r²SCAN predicts that Pd6Zn2As (P42/mnm) has an unsigned quadrupole coupling constant (QCC) of As of 27.0 MHz and a highest As NQR frequency of 14.5 MHz. r²SCAN predicts that TiNi5Al2 (I4/mmm) has an unsigned quadrupole coupling constant (QCC) of Al of 2.26 MHz and a highest Al NQR frequency of 0.677 MHz. r2SCAN+rVV10 gives Cs₂KScBi₂ (Ibam) an unsigned quadrupole coupling constant (QCC) of K of 4.10 MHz, a highest K NQR frequency of 2.08 MHz, a Vzz(Sc) of -1.80 ×10²¹ V/m², a scandium electric field gradient (EFG) asymmetry parameter of 0.03, an unsigned quadrupole coupling constant (QCC) of Sc of 9.60 MHz and a highest Sc NQR frequency of 2.06 MHz. r²SCAN gives La2SF4 (P42/mnm) an unsigned quadrupole coupling constant (QCC) of S of 2.23 MHz, a highest S NQR frequency of 1.12 MHz, a Vzz(F) of -4.09 ×10²¹ V/m² and a fluorine electric field gradient (EFG) asymmetry parameter of 0.40. r²SCAN predicts that Ta₂Rh₅Ge (Pbam) has an unsigned quadrupole coupling constant (QCC) of Ge of 32.2 MHz and a highest Ge NQR frequency of 5.25 MHz. r²SCAN gives Ba₂SrO₃ (Immm) an unsigned quadrupole coupling constant (QCC) of Sr of 31.0 MHz and a highest Sr NQR frequency of 4.77 MHz. r²SCAN predicts that MgNiBi (P4/nmm) has an unsigned quadrupole coupling constant (QCC) of Ni of 4.19 MHz, a highest Ni NQR frequency of 2.09 MHz, a Vzz(Bi) of -22.3 ×10²¹ V/m², a bismuth electric field gradient (EFG) asymmetry parameter of 0.00, an unsigned quadrupole coupling constant (QCC) of Bi of 228 MHz and a highest Bi NQR frequency of 38.0 MHz. r2SCAN+rVV10 gives (SCl₃)(ICl₄) (P2₁/c) an unsigned quadrupole coupling constant (QCC) of I of 2933 MHz and a highest I NQR frequency of 880 MHz. r2SCAN+rVV10 predicts that mercury(II) bromide iodide (Cmc2₁) has an unsigned quadrupole coupling constant (QCC) of Br of 317 MHz and a highest Br NQR frequency of 159 MHz. r²SCAN predicts that LaCo₂GeP (I4mm) has an unsigned quadrupole coupling constant (QCC) of Co of 25.8 MHz, a highest Co NQR frequency of 5.40 MHz, a Vzz(Ge) of 10.9 ×10²¹ V/m², a germanium electric field gradient (EFG) asymmetry parameter of 0.00, an unsigned quadrupole coupling constant (QCC) of Ge of 51.6 MHz and a highest Ge NQR frequency of 8.59 MHz. r²SCAN gives Sm3Ni6Ga2 (Im-3m) an unsigned quadrupole coupling constant (QCC) of Ga of 14.6 MHz and a highest Ga NQR frequency of 7.28 MHz. r²SCAN gives BaZn₄Ga₂ (Cmmm) an unsigned quadrupole coupling constant (QCC) of Ga of 16.8 MHz and a highest Ga NQR frequency of 8.43 MHz.